Simulation summary

Compound & Symmetry & Theory & Strongest infrared line wavenumber [cm⁻¹] & IR intensity of the most intense mode [km/mol] & Total IR intensity [km/mol] & Frequency of the highest polar LO mode [cm⁻¹] \\
\hline
triclinic Ca₂Mo₃O₈ & P1̄ & r²SCAN+U and HSE06 & 436 & 1950 & 11695 & 739 \\
tetragonal GeSiO₄ & I4̄ & r²SCAN & 996 & 1982 & 4174 & 1116 \\